Computed values

- AgCu7 in C2/m: DFT (r2SCAN) average volume per atom 12 Å³/atom
- BaZn(SeO4)2 in R-3: DFT (r2SCAN) highest longitudinal-optic (LO) polar mode frequency 911 cm-1
- 2H ε-gallium selenide, evaluated at temperature T = 300 K: r²SCAN+rVV10 third-order anharmonic force in classically sampled thermal configurations as a percent of the harmonic force 17, four-phonon scattering as a percentage of all scattering of heat-carrying phonons 9, percentage contribution of tunneling to thermal conductivity 0.00
- CsHf3O8Sc in Cm: r²SCAN0 computed direct band gap 7.28 eV, crystal density 7.52 g/cm^3, E_hull (compound itself excluded from the hull) 0 meV/atom
- GaF3 in Cmcm, at 600 K: DFT (r2SCAN) phonon thermal conductivity in the a direction inside one 100 nm grain 2.5 W/m·K, b-axis lattice thermal conductivity of a single 100 nm grain 2.3 W/m·K, grain-interior phonon thermal conductivity parallel to c at 100 nm grain size 3.1 W/m·K
- B4Mo2Zr in Immm: DFT (r2SCAN) principal EFG component V_zz at the Zr site 1.25 ×10²¹ V/m², η of the EFG at Zr 0.57, size of the Zr NMR quadrupolar coupling C_Q 5.34 MHz, highest-frequency Zr NQR line 1.52 MHz, principal EFG component V_zz at the Mo site 5.03 ×10²¹ V/m², η of the EFG at Mo 0.82
- FeIn7Pt4 in Amm2, middle one of the dopant pairs: TM electronic density of states near the Fermi level (within about 0.4 eV) 0.501 states/eV per atom, spin polarisation near the Fermi level -29.54 %, net spin magnetization integrated over the cell 6.099 μB, maximum local spin moment 3.143 μB
- K6B2Sb2AsP in P1: DFT (r2SCAN) directional harmonic mean hole mass ⟨1/m_h*⟩⁻¹ 1.050 m_0, maximum phonon frequency at Γ (simulation cell) 1042 cm-1, energy relative to the composition-weighted average of K6B2AsP3 and K6B2Sb3As in their P1 forms -2.006 meV/atom
- HfS6Zr3 in C2/m, (010)-oriented surface, slab thickness = 21.3 Å: optB88-vdW electronic density of states near the Fermi level (within about 0.2 eV) 0.364 states/eV per atom
- Al20V2Y in Fd-3m, (110)-oriented surface, outermost layer a half layer of VAl, subsurface 2 Al: DFT (r2SCAN) isotropic surface stress f (tensile positive) 2.5 N/m
- ScAuGaAl in Pmmm: DFT (r2SCAN) unscreened Drude ħω_p 6.09 eV, minimum unscreened ħω_p over polarizations 5.94 eV, energy of the lowest plasmon mode 14.74 eV, −ε′/ε″ (633 nm) 0.22, solar absorptivity of the opaque material 37 %, visible transmittance T_vis at a film thickness of 10 nm 22 %
- ZrRhIrIn in I-4m2: DFT (r2SCAN) zirconium 4d occupation number per atom 2.9, centre of gravity of the occupied Zr 4d states with respect to the Fermi energy -3.17 eV, rhodium 4d occupation number per atom 8.4, centre of gravity of the occupied Rh 4d states with respect to the Fermi energy -2.75 eV, iridium 5d occupation number per atom 8.0, centre of gravity of the occupied Ir 5d states with respect to the Fermi energy -2.97 eV
- AsCa2O12Rb3W2 in C2/c: DFT (r2SCAN) computed direct band gap 4.34 eV
- AgIn5Sr in P4/mmm: DFT (r2SCAN) plasma energy 6.09 eV, v_F,rms 9.39 ×10⁵ m/s, ρλ 13.2 ×10⁻¹⁶ Ω m², lowest Drude plasma frequency 5.22 eV, Drude plasma energy (maximum over directions) 6.49 eV, ρλ product along the best axis 12.0 ×10⁻¹⁶ Ω m²
- C11H11N3S2 in P-1: r²SCAN+rVV10 bulk modulus K 13 GPa
- TiCu2Al3 in P4/mmm: HISS average volume per atom 14 Å³/atom
- AlGe3Ni12 in P4/mmm: DFT (r2SCAN) germanium 4p occupation number per atom 3.0, centre of gravity of the occupied Ge 4p states with respect to the Fermi energy -4.97 eV
- Cl2CsRb in P4/mmm: DD-r²SCANH computed minimum direct band gap 8.358 eV
- Be13C5N2 in Amm2: DFT (r2SCAN) magnetic moment per atom 0.0 μB/atom
- IrSbS0.75Te0.25 in P213, random alloy: DFT (r2SCAN) average volume per atom 20 Å³/atom
- AuCuF2S2 in P2/c, 2/2 SL: rVV10 average volume per atom 17 Å³/atom
- Mg3Hf2ZrN6 in C2/m: DFT (r2SCAN) principal EFG component V_zz at the Hf site 4.75 ×10²¹ V/m², η of the EFG at Hf 0.03, size of the Hf NMR quadrupolar coupling C_Q 387 MHz, highest-frequency Hf NQR line 83.0 MHz, principal EFG component V_zz at the Zr site 2.45 ×10²¹ V/m², η of the EFG at Zr 0.05
- BaSi6 in Cmcm: DFT (r2SCAN) spectral reflectance R(λ) at 450 nm 52 %, spectral reflectance R(λ) at 550 nm 44 %, spectral reflectance R(λ) at 633 nm 40 %, spectral reflectance R(λ) at 650 nm 40 %
- GeLi3Rh3Sn2TiZr2 in I-4m2: r²SCAN+rVV10 average volume per atom 16 Å³/atom
- CuPdSb2 in P-3m1: DFT (r2SCAN) modulus of elasticity in shear 28.7 GPa, E 78.5 GPa, Poisson ratio 0.37, crystal density 8.57 g/cm^3, bulk modulus B 98.4 GPa, A_U 0.53
- BaSiO3 in P212121, Ba migration by the vacancy mechanism, charge: 2, path: the easiest: r²SCAN on a learned potential's paths migration barrier E_m 0.77 eV
- Al2C4NbTi5 in P3m1: DFT (r2SCAN) electronic density of states near the Fermi level (within about 0.4 eV) 0.318 states/eV per atom
- Th7Ru3 in P63mc: DFT (r2SCAN) L* 85, CIE a* 0.00, CIELAB b* 5, chroma (C*_ab) 5
- AsAuCa in P63/mmc, mobile electrons: r²SCAN with spin–orbit coupling (remark: The undoped crystal's own electrons and holes change the coefficient by 10 μV/K or more up to 10²⁰ per cm³ at 300 K, up to 10²⁰ at 600 K and up to 10²⁰ at 900 K, and the second set's often at heavier doping and lower temperature too. Those values, of which some even have their sign reversed, hang on the overlap, and on giving electrons and holes the same relaxation time. r2SCAN can close a real gap) Seebeck coefficient at 300 K and a carrier concentration of 1e+18 cm⁻³ 29 uV/K, Seebeck coefficient at 300 K and a carrier concentration of 1e+19 cm⁻³ 28 uV/K, Seebeck coefficient at 300 K and a carrier concentration of 1e+20 cm⁻³ -29 uV/K, Seebeck coefficient at 300 K and a carrier concentration of 1e+21 cm⁻³ -31 uV/K
- Mg2SeS in P-4m2: hybrid DFT (HSE06) computed electronic band gap 3.9 eV
- Cu4Pb2SeSTe4 in Cm: hybrid DFT (HSE06) average volume per atom 27 Å³/atom
- AgAu9Cu2 in P4/mmm: DFT (r2SCAN) average Bader volume per Cu atom 11.5 Å3, average Bader volume per Ag atom 15.1 Å3, average Bader volume per Au atom 17.8 Å3